First-principles data

SCAN predicts that Heusler HfRu2Sn has a cell volume of 257.3 Å³, a number of atoms in the cell of 16 and a volume per atom of 16.08 Å³. r2SCAN predicts that Yb(NH2)2 (space group I41/amd, tetragonal) has a conventional cell volume of 274.1 Å³, a number of formula units Z of 4 and a volume per atom of 9.790 Å³. r2SCAN gives AgIn2BiS2 (space group I-4m2) a conventional cell volume of 345.9 Å³, a number of atoms in the cell of 12 and a volume per atom of 28.82 Å³. WC gives GaAl2PAs2 (space group P3m1) a volume of the unit cell of 132.7 Å³ and a number of formula units Z of 1.